First-principles data

compound; space group; method; result
CaPtO3; Cmcm; r2SCAN; "optical dielectric constant 6.39; ionic dielectric constant 5.89; refractive index (RI) 2.53; birefringence 0.478; sub-bandgap reflectance 0.188; electronic polarizability αe 8.76 Å³ per formula unit"
InB4O7; Pmn21; HSE06; "optical dielectric constant 3.86; refractive index (RI) 1.96; birefringence 0.047; sub-bandgap reflectance 0.106; electronic polarizability αe 11.8 Å³ per formula unit"